{"compound": "LaBiO4", "space_group": "I4_1/a", "system": "p-type conduction", "method": "r²SCAN + SOC", "Seebeck coefficient at 900 K and a carrier concentration of 1e+18 cm⁻³ [uV/K]": 862, "Seebeck coefficient at 900 K and a carrier concentration of 1e+19 cm⁻³ [uV/K]": 668, "Seebeck coefficient at 900 K and a carrier concentration of 1e+20 cm⁻³ [uV/K]": 470, "Seebeck coefficient at 900 K and a carrier concentration of 1e+21 cm⁻³ [uV/K]": 273}
{"compound": "beta′-MoO3", "space_group": "P2_1/c", "system": "n-type carriers", "method": "HSE06 + SOC", "Seebeck coefficient at 900 K and a carrier concentration of 1e+18 cm⁻³ [uV/K]": -690, "Seebeck coefficient at 900 K and a carrier concentration of 1e+19 cm⁻³ [uV/K]": -492, "Seebeck coefficient at 900 K and a carrier concentration of 1e+20 cm⁻³ [uV/K]": -295, "Seebeck coefficient at 900 K and a carrier concentration of 1e+21 cm⁻³ [uV/K]": -114}
{"compound": "LiH2PO2", "space_group": "C2/m", "system": "n-type carriers", "method": "HSE06 + SOC", "Seebeck coefficient at 900 K and a carrier concentration of 1e+18 cm⁻³ [uV/K]": -724, "Seebeck coefficient at 900 K and a carrier concentration of 1e+19 cm⁻³ [uV/K]": -526, "Seebeck coefficient at 900 K and a carrier concentration of 1e+20 cm⁻³ [uV/K]": -331, "Seebeck coefficient at 900 K and a carrier concentration of 1e+21 cm⁻³ [uV/K]": -152}
{"compound": "ZnP2", "space_group": "Pna2_1", "system": "n-type carriers", "method": "HSE06 + SOC", "Seebeck coefficient at 900 K and a carrier concentration of 1e+18 cm⁻³ [uV/K]": -669, "Seebeck coefficient at 900 K and a carrier concentration of 1e+19 cm⁻³ [uV/K]": -471, "Seebeck coefficient at 900 K and a carrier concentration of 1e+20 cm⁻³ [uV/K]": -277, "Seebeck coefficient at 900 K and a carrier concentration of 1e+21 cm⁻³ [uV/K]": -107}
{"compound": "Mg2HfO4", "space_group": "Fd-3m", "system": "p-type conduction", "method": "r²SCAN + SOC", "Seebeck coefficient at 900 K and a carrier concentration of 1e+18 cm⁻³ [uV/K]": 870, "Seebeck coefficient at 900 K and a carrier concentration of 1e+19 cm⁻³ [uV/K]": 672, "Seebeck coefficient at 900 K and a carrier concentration of 1e+20 cm⁻³ [uV/K]": 474, "Seebeck coefficient at 900 K and a carrier concentration of 1e+21 cm⁻³ [uV/K]": 276}
{"compound": "C4H10CaN2O10", "space_group": "C2/c", "system": "holes", "method": "HSE06 + SOC", "remark": "The holes are so heavy that they may hop rather than move in bands, which the calculation assumes", "Seebeck coefficient at 900 K and a carrier concentration of 1e+18 cm⁻³ [uV/K]": 776, "Seebeck coefficient at 900 K and a carrier concentration of 1e+19 cm⁻³ [uV/K]": 578, "Seebeck coefficient at 900 K and a carrier concentration of 1e+20 cm⁻³ [uV/K]": 379, "Seebeck coefficient at 900 K and a carrier concentration of 1e+21 cm⁻³ [uV/K]": 174}
{"compound": "AuSbF6", "space_group": "Fm-3m", "system": "electrons", "method": "HSE06 + SOC", "Seebeck coefficient at 900 K and a carrier concentration of 1e+18 cm⁻³ [uV/K]": -547, "Seebeck coefficient at 900 K and a carrier concentration of 1e+19 cm⁻³ [uV/K]": -350, "Seebeck coefficient at 900 K and a carrier concentration of 1e+20 cm⁻³ [uV/K]": -166}
{"compound": "CdC2O4·3H2O", "space_group": "P-1", "system": "holes", "method": "HSE06 + SOC", "remark": "The holes are so heavy that they may hop rather than move in bands, which the calculation assumes", "Seebeck coefficient at 900 K and a carrier concentration of 1e+18 cm⁻³ [uV/K]": 830, "Seebeck coefficient at 900 K and a carrier concentration of 1e+19 cm⁻³ [uV/K]": 632, "Seebeck coefficient at 900 K and a carrier concentration of 1e+20 cm⁻³ [uV/K]": 434, "Seebeck coefficient at 900 K and a carrier concentration of 1e+21 cm⁻³ [uV/K]": 235}
{"compound": "CaSb2Te4", "space_group": "R-3m", "system": "electrons", "method": "HSE06 + SOC", "Seebeck coefficient at 900 K and a carrier concentration of 1e+18 cm⁻³ [uV/K]": -244, "Seebeck coefficient at 900 K and a carrier concentration of 1e+19 cm⁻³ [uV/K]": -296, "Seebeck coefficient at 900 K and a carrier concentration of 1e+20 cm⁻³ [uV/K]": -153}
{"compound": "Ca3Ga2P4", "space_group": "C2/c", "system": "n-type carriers", "method": "r²SCAN + SOC", "Seebeck coefficient at 900 K and a carrier concentration of 1e+18 cm⁻³ [uV/K]": -760, "Seebeck coefficient at 900 K and a carrier concentration of 1e+19 cm⁻³ [uV/K]": -568, "Seebeck coefficient at 900 K and a carrier concentration of 1e+20 cm⁻³ [uV/K]": -371, "Seebeck coefficient at 900 K and a carrier concentration of 1e+21 cm⁻³ [uV/K]": -182}
{"compound": "HgGaSbTe", "space_group": "R3m", "system": "p-type conduction", "method": "HSE06 + SOC", "Seebeck coefficient at 900 K and a carrier concentration of 1e+18 cm⁻³ [uV/K]": -53, "Seebeck coefficient at 900 K and a carrier concentration of 1e+19 cm⁻³ [uV/K]": 93, "Seebeck coefficient at 900 K and a carrier concentration of 1e+20 cm⁻³ [uV/K]": 162}
{"compound": "CaGe(BO3)2", "space_group": "R-3", "system": "n-type carriers", "method": "HSE06 + SOC", "Seebeck coefficient at 900 K and a carrier concentration of 1e+18 cm⁻³ [uV/K]": -696, "Seebeck coefficient at 900 K and a carrier concentration of 1e+19 cm⁻³ [uV/K]": -498, "Seebeck coefficient at 900 K and a carrier concentration of 1e+20 cm⁻³ [uV/K]": -302, "Seebeck coefficient at 900 K and a carrier concentration of 1e+21 cm⁻³ [uV/K]": -117}
{"compound": "K2UO4", "space_group": "I4/mmm", "system": "holes", "method": "HSE06 + SOC", "Seebeck coefficient at 900 K and a carrier concentration of 1e+18 cm⁻³ [uV/K]": 783, "Seebeck coefficient at 900 K and a carrier concentration of 1e+19 cm⁻³ [uV/K]": 585, "Seebeck coefficient at 900 K and a carrier concentration of 1e+20 cm⁻³ [uV/K]": 386, "Seebeck coefficient at 900 K and a carrier concentration of 1e+21 cm⁻³ [uV/K]": 189}
{"compound": "Ag2ZrTeO6", "space_group": "R-3", "system": "n-type carriers", "method": "HSE06 + SOC", "Seebeck coefficient at 900 K and a carrier concentration of 1e+18 cm⁻³ [uV/K]": -617, "Seebeck coefficient at 900 K and a carrier concentration of 1e+19 cm⁻³ [uV/K]": -421, "Seebeck coefficient at 900 K and a carrier concentration of 1e+20 cm⁻³ [uV/K]": -245, "Seebeck coefficient at 900 K and a carrier concentration of 1e+21 cm⁻³ [uV/K]": -103}
{"compound": "Hg2(H4TeO6)(H6TeO6)·2H2O", "space_group": "P-1", "system": "n-type carriers", "method": "r²SCAN + SOC", "Seebeck coefficient at 900 K and a carrier concentration of 1e+18 cm⁻³ [uV/K]": -704, "Seebeck coefficient at 900 K and a carrier concentration of 1e+19 cm⁻³ [uV/K]": -505, "Seebeck coefficient at 900 K and a carrier concentration of 1e+20 cm⁻³ [uV/K]": -307, "Seebeck coefficient at 900 K and a carrier concentration of 1e+21 cm⁻³ [uV/K]": -111}
{"compound": "SiSe2", "space_group": "I4/mcm", "system": "p-type conduction", "method": "r²SCAN + SOC", "Seebeck coefficient at 900 K and a carrier concentration of 1e+18 cm⁻³ [uV/K]": 706, "Seebeck coefficient at 900 K and a carrier concentration of 1e+19 cm⁻³ [uV/K]": 508, "Seebeck coefficient at 900 K and a carrier concentration of 1e+20 cm⁻³ [uV/K]": 313, "Seebeck coefficient at 900 K and a carrier concentration of 1e+21 cm⁻³ [uV/K]": 138}